Calculated properties

Crystal	Symmetry	System	Method	Remark	Result
wolframite-type MgMoO4	-	missing Mo atom (v_Mo)	r²SCAN with HSE06 band edges	-	emission bandwidth at room temperature for hole capture by a center of charge -2 0.65 eV
CaMg3SiN4	I41/a	Mn on Mg's site, site 16f at 0.02 0.09 0.06	r²SCAN with HSE06 band edges	-	300 K emission peak width (FWHM) for capture of a CBM electron by the +1 charge state 0.64 eV
ferroelectric LiNbO3	-	W-on-Nb substitution (W_Nb)	HSE	-	emission bandwidth at room temperature for hole capture by a center of charge 0 0.72 eV
orthorhombic Bi2Se3	-	Bi-on-Se antisite defect (Bi_Se), multiplicity 4, Wyckoff letter c, fractional position 0.22, 0.25, 0.3	r²SCAN+rVV10 with HSE06 band edges	further charges may be stable	emission bandwidth at room temperature for hole capture by a center of charge -1 0.27 eV
beta-MgSO4	-	missing O atom (v_O), crystallographic site 8d, x/a = 0.12, y/b = 0.07, z/c = 0.34	r²SCAN with HSE06 band edges	further charges may be stable	300 K emission peak width (FWHM) for capture of a CBM electron by the +2 charge state 1.23 eV
4H-SiC	P63mc	interstitial N	DD-RSH-CAM	-	300 K emission peak width (FWHM) for capture of a CBM electron by the +1 charge state 0.55 eV
Ca2ZrO4	Pbam	interstitial Ca	r²SCAN with HSE06 band edges	further charges may be stable	emission bandwidth at room temperature for hole capture by a center of charge +1 0.61 eV
barium magnesium arsenide (BaMg5As4)	P-3m1, no. 164	Cr-on-Mg substitution (Cr_Mg), 2d position, fractional coordinates 1/3, 2/3, 0.21	r²SCAN with HSE06 band edges	-	emission bandwidth at room temperature for hole capture by a center of charge -1 0.29 eV
V2Te2O9	P21/c, no. 14	Mo-on-vanadium substitution (Mo_V), Wyck. 4e, frac. coords [-0.0, 0.25, 0.04]	r²SCAN with HSE06 band edges	further charges may be stable	emission bandwidth at room temperature for hole capture by a center of charge 0 0.58 eV
gallium aluminum oxide (GaAlO3)	R32, no. 155	O self-interstitial (O_i)	r²SCAN with HSE06 band edges	further charges may be stable	emission bandwidth at room temperature for hole capture by a center of charge -2 0.78 eV
Ba6Te3SeS2	C2/m	S vacancy	r²SCAN+rVV10 with HSE06 band edges	further charges may be stable	300 K emission peak width (FWHM) for capture of a CBM electron by the +2 charge state 0.34 eV
barium yttrium aluminum selenide (Ba2YAlSe5)	P-1, no. 2	Al-on-Y antisite defect (Al_Y)	r²SCAN+rVV10 with HSE06 band edges	-	300 K emission peak width (FWHM) for capture of a CBM electron by the +1 charge state 0.50 eV